Compound	Symmetry	Functional	Relative energy E_rel (reference: Pmn21 ordering) [meV per atom]
AgInS₂	Ama2, #40	PET-OMAD-S (machine-learned potential)	-27.34